Mn(SeO3)2 (P21/c), start: r²SCAN by G0W0@r2SCAN → band gap by G0W0 from r2SCAN 3.34 eV, least direct gap within one spin by G0W0 from r2SCAN 3.47 eV, splitting of the conduction edge between the spins by G0W0 from r2SCAN 0.44 eV, splitting of the valence edge between the spins by G0W0 from r2SCAN 0.48 eV